Calculated properties

According to HSE06 hybrid DFT, MnSb<sub>2</sub>F<sub>12</sub> in P-1, no. 2 has a computed bandgap of 4.63 eV. According to HSE06 hybrid DFT, MnP-type platinum silicide has a density of states N(E) averaged over approximately E<sub>F</sub> ± 0.4 eV of 0.200 states/eV per atom. At the r2SCAN meta-GGA level, Pd3AgZn in C2/m shows an elastic shear modulus of 42.3 GPa, an elastic modulus (E) of 116 GPa, a Poisson's ratio ν of 0.37, a density of 10.9 g cm⁻³, a bulk modulus B of 151 GPa and a universal anisotropy index (5G_V/G<sub>R</sub> + K<sub>V</sub>/K<sub>R</sub> − 6) of 2.6. According to r2SCAN+rVV10, NaOsH<sub>2</sub>Br<sub>8</sub> in C2/m, no. 12 has a largest sphere-integrated spin magnetisation of 1.68 Bohr magnetons. At the r2SCAN+rVV10 and r2SCAN level, InSbS in Cm, no. 8 shows a 44 component of the elastic stiffness tensor in Voigt notation of 24.6 GPa, a 55 component of the elastic stiffness tensor in Voigt notation of 19.0 GPa, a 66 component of the elastic stiffness tensor in Voigt notation of 22.6 GPa, a 15 component of the elastic stiffness tensor in Voigt notation of 7.3 GPa, a 25 component of the elastic stiffness tensor in Voigt notation of 8.7 GPa and a 35 component of the elastic stiffness tensor in Voigt notation of -0.8 GPa. At the DFT (PBEsol) level, InGa2Al2P5 in I-4m2 shows an E<sub>form</sub> of -0.42 eV atom⁻¹. According to r2SCAN meta-GGA, Na<sub>2</sub>TeO<sub>4</sub> (sodium tellurate) in Pbcn, no. 60 has an rms vibrational amplitude of sodium along a single axis at T = 0 K of 0.066 Å, an rms vibrational amplitude of tellurium along a single axis at T = 0 K of 0.031 Å and an rms vibrational amplitude of oxygen along a single axis at T = 0 K of 0.058 Å. According to r2SCAN with HSE06 band edges, a C<sub>P</sub> center in Ga<sub>5</sub>P<sub>3</sub>Se<sub>3</sub> in Pmm2, no. 25 (1c site at fractional coordinates (0.5, 0, 0.75), growth optimized for forming this defect) has a defect formation energy at the valence band maximum (q = 0) of 2.08 eV and a defect formation energy at the valence band maximum (q = -1) of 2.17 eV. According to DFT (PBEsol), Mn<sub>3</sub>Pb in P6<sub>3</sub>/mmc, no. 194 (pressure: 2 GPa) has a density of states N(E) averaged over approximately E<sub>F</sub> ± 0.2 eV of 1.354 states/eV per atom, a spin polarization ratio near the Fermi energy of 40.87 %, a Voigt–Reuss–Hill shear modulus of 61.83 GPa, a Hill Young's modulus E<sub>H</sub> of 162.3 GPa, a second-order elastic constant C<sub>11</sub> of 208.7 GPa and a second-order elastic constant C<sub>12</sub> of 98.99 GPa. According to r2SCAN+rVV10, K<sub>3</sub>GaTe<sub>3</sub> in P2<sub>1</sub>/c, no. 14 has a mean K Bader volume of 23.8 Å3, a mean Ga Bader volume of 17.5 Å3 and a mean Te Bader volume of 56.2 Å3. According to optB88-vdW, kotulskite (palladium monotelluride) has a density of states N(E) averaged over approximately E<sub>F</sub> ± 0.4 eV of 0.513 states/eV per atom. At the r2SCAN meta-GGA level, Cu<sub>6</sub>AlSi in Pmm2, no. 25 shows a mean Cu Bader volume of 12.4 Å3, a mean Al Bader volume of 7.0 Å3 and a mean Si Bader volume of 13.3 Å3. According to r2SCAN+rVV10, PdBr<sub>3</sub> in C2/c, no. 15 has a m*<sub>DOS</sub> (electrons) of 0.68 m_0, a 300 K effective density of conduction-band states N<sub>C</sub> of 1.4e+19 cm^-3, an energy separation to the next conduction band of 0.24 eV, a m<sub>h</sub> of 3.5 m_0, a valence-band density-of-states effective mass of 5.9 m_0 and a VB effective density of states at 300 K of 3.6e+20 cm^-3. At the HSE06+SOC level, negative charge carriers (e⁻) in ordered CdTe<sub>0.25</sub>Se<sub>0.75</sub> in P-43m, no. 215 shows a thermoelectric power at 300 K and a carrier density of 1e+18 cm⁻³ of -213 μV/K and a thermoelectric power at 300 K and a carrier density of 1e+19 cm⁻³ of -71 μV/K. At the r2SCAN+SOC level, negative charge carriers (e⁻) in CuTaO<sub>3</sub> in Pnma, no. 62 (remark: The undoped crystal's own electrons and holes change the coefficient by 10 μV/K or more up to 10¹⁹ per cm³ at 900 K, and the second set's often at heavier doping and lower temperature too. Those values hang on the gap, and on giving electrons and holes the same relaxation time. r2SCAN usually makes a gap too narrow. HSE06 gives these bands a gap of 2.03 eV) shows a thermoelectric power at 600 K and a carrier density of 1e+18 cm⁻³ of -702 μV/K, a thermoelectric power at 600 K and a carrier density of 1e+19 cm⁻³ of -509 μV/K, a thermoelectric power at 600 K and a carrier density of 1e+20 cm⁻³ of -317 μV/K and a thermoelectric power at 600 K and a carrier density of 1e+21 cm⁻³ of -140 μV/K. At the r2SCAN+rVV10 level, the (111) face of C<sub>6</sub>H<sub>5</sub>OF (fluorophenol) in P2<sub>1</sub>, no. 4 shows a surface energy per unit area of 0.19 J/m^2. At the r2SCAN meta-GGA level, MnAs<sub>4</sub> in P-1, no. 2 shows a density of 6.520 g cm⁻³, a mean NN distance of 2.372 Å, a unit-cell parameter a of 5.535 Å, a unit-cell parameter b of 6.239 Å, a unit cell dimension c of 6.266 Å and an average bond length from As to its 4 closest atoms of 2.440 Å. According to r2SCAN meta-GGA, Fe<sub>13</sub>Ge<sub>2</sub> in P-1, no. 2 has an average volume per atom of 11.9 A^3/atom. At the r2SCAN meta-GGA level, RhCuAl<sub>2</sub> in P4/mmm, no. 123 shows a Drude plasma energy ħΩ_p of 6.47 eV, an rms band velocity at the Fermi level of 7.96 ×10⁵ m/s, a ρ<sub>0</sub> × λ of 9.72 ×10⁻¹⁶ Ω m², a plasma frequency along the direction where it is lowest of 5.26 eV, a Drude plasma energy (maximum over directions) of 7.00 eV and a ρ<sub>0λ</sub> along the best axis of 8.40 ×10⁻¹⁶ Ω m². At the r2SCAN meta-GGA level, ScAu<sub>5</sub>Zn<sub>6</sub> in Immm, no. 71 shows an absorption cross section per unit volume of a small sphere in water from 400 to 700 nm of 12 μm²/μm³ and an absorption cross section per unit volume of a small sphere in water from 700 to 1350 nm of 3.1 μm²/μm³. According to r2SCAN+SOC, TiGeSe6 in C2/m has an energy separation of the spin-split valence bands of 0.00 meV, a valence-band spin-splitting strength α<sub>v</sub> of 0.00 eV Å, a SOC-induced conduction-band spin splitting of 0.00 meV and a conduction band spin splitting parameter α<sub>c</sub> of 0.00 eV Å. According to r2SCAN+DMFT at 600 K with U = 4 eV and J = 0.53 eV, paramagnetic, BaTcO<sub>3</sub> in Pm-3m, no. 221 (u: 4.0, j: 0.53, double counting: following, bands: r2scan, kelvin: 600) has a largest long-lived local moment of the paramagnet along a single axis from dynamical mean-field theory of 2.36 Bohr magnetons and a largest DMFT instantaneous local moment m<sub>inst</sub> along the spin quantisation axis of 2.65 Bohr magnetons. At the r2SCAN meta-GGA level, Ba<sub>2</sub>Cu<sub>2</sub>Sn in C2/c, no. 15 shows a DOS at the Fermi level of 0.091 per eV per atom. According to r2SCAN meta-GGA, K3CuZn2F9 in C2/m has a total magnetic moment per atom of 0.00 Bohr magnetons per atom. At the r2SCAN meta-GGA level, Ti<sub>2</sub>RhSn in P4/mmm, no. 123 shows a DOS at the Fermi level of 0.59 per eV per atom. At the PET-OMat-S (machine-learned potential) level, FeCo<sub>4</sub> in P-3m1, no. 164 shows an average volume per atom of 10.9 A^3/atom. At the r2SCAN meta-GGA level, BaIn<sub>4</sub>Se<sub>7</sub>(010) in Pc, no. 7 shows a surface energy per unit area of 0.39 J/m^2. At the r2SCAN+rVV10 with HSE06 band edges level, a V<sub>Se</sub> center in KCu<sub>2</sub>NbSe<sub>4</sub> in Ama2, no. 40 (site 4b, x/a = 0.25, y/b = 0.29, z/c = 0.49) (remark: further charges may be stable) shows an emission linewidth at 300 K for electron capture by the +1 charge state of 0.41 eV. At the r2SCAN+U and HSE06 level, Mg2MnSbO6 in P1 (remark: signs depend on the cell's orientation) shows a piezoelectric coefficient d<sub>11</sub> of -0.2 pC/N, a piezoelectric coefficient d<sub>12</sub> of 0.8 pC/N, a piezoelectric coefficient d<sub>13</sub> of -0.1 pC/N, a piezoelectric coefficient d<sub>14</sub> of 0.8 pC/N, a piezoelectric coefficient d<sub>15</sub> of 2.2 pC/N and a piezoelectric coefficient d<sub>16</sub> of 0.0 pC/N. At the r2SCAN+rVV10 level, Ho<sub>6</sub>MnTe<sub>2</sub> in P-62m, no. 189 shows a dω/dP of the highest-frequency phonon of 2.4 cm-1/GPa, a Grüneisen constant of the highest-frequency vibration of 0.67, a minimum Grüneisen coefficient of vibrational modes with wavenumbers of at least 50 cm-1 of 0.67 and a bulk modulus (K) of 61 GPa. According to r2SCAN+U, CeAc2CrO6 in Fm-3m has an electric field gradient V<sub>zz</sub> at Cr of 0.01 ×10²¹ V/m², an electric field gradient V<sub>zz</sub> at Ac of 0.02 ×10²¹ V/m², an electric field gradient V<sub>zz</sub> at O of -2.30 ×10²¹ V/m², an O quadrupolar asymmetry parameter η<sub>Q</sub> of 0.02, a magnitude of the O quadrupole coupling constant of 1.42 MHz and a highest zero-field quadrupole resonance frequency of the O nuclei of 0.427 MHz. According to r2SCAN+U, AgCuFe2O4 in P-6m2 (at 300 K) has a κ<sub>L</sub> of 19 W m-1 K-1, a monoisotopic lattice thermal conductivity of 19 W m-1 K-1, a phonon thermal conductivity for a grain size of 100 nm of 11 W m-1 K-1, a phononic thermal diffusivity of 6.9 mm²/s, a C<sub>V</sub>/V of 2.78 MJ/(m³ K) and a heat-capacity-weighted phonon–phonon linewidth in per cent of frequency of 2.0.